Calculated properties

DFT-PBEsol run on tetragonal ScCsBrCl2 [P4/mmm, No. 123] finished: cell volume V (Z = 1) = 138.2 Å³